{"formula": "PbGeSeTe", "sg": "P4/mmm", "xc": "r²SCAN", "volume of the conventional unit cell (Z = 1) [Å³]": 116.1}
{"formula": "CrMoTa2N4", "sg": "P-6m2", "xc": "r²SCAN", "volume of the conventional unit cell [Å³]": 79.15, "number of formula units Z": 1}